Simulation summary

YBiO2F2 (space group P-4m2); r²SCAN; elastic constant (C11) 197 GPa; elastic constant (C12) 132 GPa; elastic constant (C13) 77.1 GPa; elastic constant (C33) 222 GPa; elastic constant (C44) 26.2 GPa; elastic constant (C66) 83.0 GPa
CsIn$_{3}$O$_{5}$ (space group Pnma, orthorhombic); r²SCAN; bulk over shear modulus 2.55; longitudinal sound speed 4.52 km/s; transverse sound speed 2.30 km/s; mean sound speed 2.57 km/s; Debye temperature 306 K; minimum lattice thermal conductivity 0.81 W/(m K)